First-principles data

Nb3Pd4Sb4 in P-43m, No. 215; DFT-PBE; magnetic moment: 2.64 μB per formula unit
L12 CrPt3 in Pm-3m; DFT (LDA); total moment μ_tot: 2.59 μB per formula unit
SmHoMn2Fe2Ge2C2 in Cm; DFT-r2SCAN (remark: 4f moments left out); net magnetic moment: 0.00 μB per formula unit
AlBr3Rb in P21/c, No. 14; DFT-r2SCAN; magnetic moment: 0.00 μB per formula unit
tetragonal perovskite O3PbTi; HSEsol; magnetic moment: 0.00 μB/formula unit
Al4CuMn3 in Pmmm, No. 47; DFT-r2SCAN (remark: other calculations of this phase find no net moment); magnetic moment: 7.81 μB/formula unit
Ce3PuSe8Tl4 in R-3m, No. 166; r²SCAN+rVV10; magnetic moment: 8.0 μB per formula unit
Br6Li2PuRb in R3, No. 146; r²SCAN+rVV10; magnetic moment: 5.0 μB/formula unit
Pd5SiTm in P4/mmm, No. 123; DFT-r2SCAN (remark: 4f moments left out); total spin moment: 0.00 μB/formula unit
Y3Zn3Al2 in Cmcm; DFT-r2SCAN; magnetic moment: 0.43 μB per formula unit
Au4S3Tl2 in Pmmn, No. 59; DFT-r2SCAN; net magnetic moment: 0.00 μB per formula unit
BGd3Si3 in Imm2, No. 44; DFT-r2SCAN; total moment μ_tot: 0.00 μB per formula unit
Li5O6Re in C2/m, No. 12; r²SCAN+rVV10; net moment m per formula unit: 0.00 Bohr magnetons
HfSb in P213, No. 198; r²SCAN+rVV10; total magnetic moment: 0.00 μB/formula unit
Pd3Se2 in R32, No. 155; r²SCAN+rVV10; net moment m per formula unit: 0.00 Bohr magnetons
Gd2O10Th2U in R-3m, No. 166; DFT-r2SCAN; total magnetic moment per formula unit: 0.00 μB
ZrVC in P4/nmm; DFT-PBE; magnetic moment per formula unit: 0.00 μB
CrInO4 in Cmcm, No. 63; r²SCAN+U; total spin moment: 0.00 μB/formula unit
CaLaGa2 in Amm2; r²SCAN+rVV10; total spin moment per formula unit: 0.00 μB
CsCuSe3Zn2 in Ama2, No. 40; DFT-PBEsol; total spin moment: 0.00 μB/formula unit
Ba2CdCu2S4 in P-4m2, No. 115; DFT-r2SCAN; total spin moment: 0.00 μB/formula unit
Ca3Be4Zn2As6 in C2/c; r²SCAN+rVV10; magnetic moment: 0.00 μB/formula unit
HfSe15O32 in Cm; HSE06+D3; total spin moment: 0.00 μB per formula unit
CoMoS6Ti in P2/m, No. 10; r²SCAN+rVV10; magnetic moment per formula unit: 0.00 μB